First-principles data

Crystal & Space group & Theory & Result \\
\hline
Ru2Ni intermetallic & Fm-3m, no. 225 & DFT (r2SCAN) & N(E) within ~0.2 eV of EF 1.553 states/eV per atom; avg. Fermi velocity vF 3.706 10⁵ m/s \\
barium lanthanum titanium oxide BaLaTi2O6 & P4/mmm, no. 123 & DFT (PBE) & volumetric mass density 6.11 g/cm³; ΔE vs. competing phases 10 meV per atom; E_coh per atom 6.72 eV atom⁻¹; DOS at EF 0.30 per eV per atom \\
K2NiF6 & Fm-3m & r2SCAN+U & volumetric mass density 3.21 g/cm³; ΔE vs. competing phases -106 meV per atom \\
Bi6O7Se2 & C2, no. 5 & r2SCAN+D4 & volumetric mass density 9.01 g/cm³; ΔE vs. competing phases 72 meV per atom \\